Calculated properties

Crystal; Space group; Theory; Remark; Result
wurtzite beryllium telluride; -; r2SCAN; -; net magnetic moment per formula unit 0.00 μB
FePt₂Ag; No. 12; r2SCAN; another spin order may be lower; total spin moment 4.21 μB/formula unit
Pu₃Sb₄; No. 220; r²SCAN+rVV10; -; total magnetic moment 0.00 μB per formula unit
Sr₂AlVO₆; No. 225; r²SCAN+rVV10; -; total magnetic moment per formula unit 0.00 μB
NbGaAl₂; No. 139; r2SCAN; -; total spin moment 0.00 μB/formula unit
Co2CrAl; Fm-3m; r2SCAN; -; magnetic moment 3.0 μB/formula unit
K₄(SeS)(CO₃); No. 156; r2SCAN; -; magnetic moment per formula unit 0.00 μB
MnNi8Pt2Pd; Amm2; r2SCAN; another spin order may be lower; total magnetic moment 11.21 μB/formula unit
MnVAsBi; P3m1; WC; another spin order may be lower; net magnetic moment 3.75 μB per formula unit
Ni₆Zn₃In; No. 11; r²SCAN+rVV10; -; magnetic moment 0.00 μB/formula unit
MgFeO₂; No. 12; r2SCAN; not the ground state; magnetic moment 0.00 μB/formula unit
CrNi5; P4/mmm; optB86b-vdW; another spin order may be lower; net magnetic moment 1.88 μB/formula unit